First-principles data

1. Ta2VSnC2S2 (space group R-3m): r2SCAN meta-GGA unit cell volume (hexagonal axes) 361.4 Å³, number of atoms in the cell 24, volume per atom 15.06 Å³
2. KNaTa2O6 (space group Fm-3m): r2SCAN meta-GGA unit cell volume 501.7 Å³, number of formula units Z 4
3. Si2As2O (space group Cmc21): GGA-PBEsol unit cell volume (Z = 4) 395.3 Å³
4. KCuCoS2 (space group Cccm): r2SCAN meta-GGA unit cell volume (20 atoms) 391.0 Å³, volume per atom 19.55 Å³
5. Co2PtNi4 (space group Imm2): GGA-PBEsol unit cell volume (Z = 2) 156.6 Å³
6. filled skutterudite CeFe4P12: BEEF-vdW unit cell volume (34 atoms) 474.3 Å³
7. V2Fe6Co (space group I4/mmm): r2SCAN meta-GGA unit cell volume 215.6 Å³, number of formula units Z 2, volume per atom 11.98 Å³
8. Ga2Al2PAs3 (space group P-4m2): rev-vdW-DF2 unit cell volume (8 atoms) 183.0 Å³
9. AgIn3Sb2Te2 (space group P-4m2): r2SCAN meta-GGA unit cell volume 277.3 Å³, number of formula units Z 1
10. InGa2Al3N6 (space group P3m1): MACE-MPA-0 (machine-learned potential) unit cell volume (12 atoms) 141.8 Å³, volume per atom 11.81 Å³
11. CaCd3(CO3)4 (space group R32): r2SCAN meta-GGA unit cell volume (hexagonal axes) 721.2 Å³, number of atoms in the cell 60
12. PbZnTe2 (space group P3m1): GGA-PBE unit cell volume (12 atoms) 450.8 Å³
13. NaZr6Co3NiSiAs6 (space group P3m1): r2SCAN meta-GGA unit cell volume 336.4 Å³, number of atoms in the cell 18
14. BaRuTeO6 (space group P312): r2SCAN meta-GGA unit cell volume 138.7 Å³, number of formula units Z 1, volume per atom 15.41 Å³
15. Na2FeOS (space group P4/mmm): r2SCAN meta-GGA unit cell volume 76.00 Å³, number of formula units Z 1
16. MgCoF4 (space group Cmmm): GGA-PBEsol unit cell volume 135.4 Å³, number of formula units Z 2, volume per atom 11.28 Å³